Simulation summary

When CsZn5Cl11 in C2/m is calculated with r2SCAN+rVV10, the ΔEf is -1.49 eV/atom.
When Cs10Te4Se in I4/m is calculated with r2SCAN+rVV10, the ΔEf is -1.25 eV/atom.
We ran HSEsol on Li3TaZn2As4 in I-42m and found that its ΔEf is -0.45 eV/atom.
When KPuGeO5 in C2/c is calculated with DFT-r2SCAN, the ΔEf is -2.42 eV/atom.